DFT results

When Y$_2$CuS$_4$ (I4/mmm) is calculated with GGA-PBE, the cell volume is 284.4 Å³ and the number of formula units Z is 2.
When Rb$_2$KAlF$_6$ (Fm$\bar{3}$m) is calculated with HSE06, the volume of the conventional unit cell (40 atoms) is 666.0 Å³.
We ran r2SCAN+rVV10 on GeS$_2$ (P4$_2$/nmc) and found that its conventional cell volume is 546.5 Å³ and its number of formula units Z is 8.
We ran r2SCAN+rVV10 on ordered Sn$_{0.5}$Ge$_{0.5}$S$_{0.25}$Se$_{0.75}$ (Pm) and found that its cell volume is 199.6 Å³ and its number of atoms in the cell is 8.